Computed values

[DFT-r2SCAN] rhombohedral CoAuO2 (space group R-3m): cell volume (hexagonal axes) = 131.8 Å³, number of formula units Z = 3, volume per atom = 10.98 Å³
[MACE-MPA-0 (machine-learned potential)] monoclinic Al5Cu2Co2Ir (space group C2/m): cell volume (20 atoms) = 274.9 Å³, volume per atom = 13.74 Å³
[HSE06+D3] Sr2CdAs2 (space group Cmc21): cell volume = 544.0 Å³, number of formula units Z = 4
[DFT-PBE] A15 Ti3Sb: cell volume (Z = 2) = 142.0 Å³
[DFT-HSE06] La2CrO6 (space group C2/c): cell volume (36 atoms) = 512.6 Å³
[DFT-r2SCAN] RuB (space group P-6m2): cell volume = 20.10 Å³, number of formula units Z = 1, volume per atom = 10.05 Å³
[DFT-PBE] InGaAl3P2As3 (space group Cm): cell volume = 470.3 Å³, number of formula units Z = 2
[rev-vdW-DF2] orthorhombic Au3AgRu2O10 (space group Pmm2): cell volume = 236.5 Å³, number of atoms in the cell = 16, volume per atom = 14.78 Å³